1. rhombohedral Sb₂TeSe₂ (R3m), Se 3d core level, reference: 2H-NbSe2, in space group 194: DFT-r2SCAN core-level binding energy referenced to the VBM 53.52 eV, core-electron binding energy shift (ΔCEBE) 0.42 eV, ΔBE (initial-state contribution) 0.53 eV, core-level shift due to final-state effects -0.10 eV
2. tetragonal Ag₂Au₂SnSb (P4mm): rMS-RPBEl (remark: doubtful: it includes the strain energy of another functional's geometry) energy relative to the composition-weighted average of Ag₄SnSb and Au₄SnSb in their P4mm forms -58.55 meV atom⁻¹
3. tetragonal Cs₂OsO₂Cl₄ (I4/mmm): r2SCAN+rVV10 me* in the ab plane 10 m_0, c-axis electron effective mass 12 m_0
4. tetragonal MnFe₂Co₃(103) surface (P4/mmm): DFT-r2SCAN specific surface energy 2.68 J/m^2
5. sphalerite (zinc sulfide): optB86b-vdW ΔHf -0.85 eV/atom; vs observed: formation enthalpy = -203 kJ/mol (β)
6. tetragonal Nb₂Fe₃ (I4/mmm): DFT-r2SCAN density 8.342 g cm⁻³, mean nearest-neighbour distance 2.607 Å, a-axis lattice constant 3.057 Å, lattice constant c 15.05 Å, avg. NN distance at the Fe site (14 neighbors) 2.802 Å
7. monoclinic sodium aluminum molybdate (C2/c): DFT-r2SCAN ΔE_hull 0.0 meV atom⁻¹, energy of cohesion 5.63 eV/atom, density 3.66 g cm⁻³; vs observed: density = 3.638 g/cm³ (monoclinic, theoretical density from crystal structure)
8. Sc3TiB8 (P6/mmm): r2SCAN with the coupling to phonons electronic specific heat coefficient γ calculated with r2SCAN 8.91 mJ/(mol K²)
9. tetragonal Na₂MgSiSe₄ (I4̄2m): vdW-DF2 lowest ω_opt(Γ) (< 0 if imaginary) 79.29 cm-1
10. tetragonal Ti₁₀FeSb₅ (I422): DFT-r2SCAN cell volume per atom 17.9 A^3/atom
11. orthorhombic ZrPt₅Au₂ (Fmmm): DFT-r2SCAN number of 4d electrons per zirconium atom in filled states 2.8, occupied Zr 4d band centre relative to EF -3.67 eV, number of 5d electrons per platinum atom in filled states 9.0, occupied Pt 5d band centre relative to EF -3.24 eV, number of 5d electrons per gold atom in filled states 9.7, occupied Au 5d band centre relative to EF -4.58 eV
12. trigonal TlMnRuO₆ (P312): DFT-r2SCAN ΔE_hull 0.0 meV atom⁻¹, energy of cohesion 4.50 eV/atom, density 7.28 g cm⁻³, formation energy E_f calculated with spin–orbit coupling (SOC) -1.303 eV/atom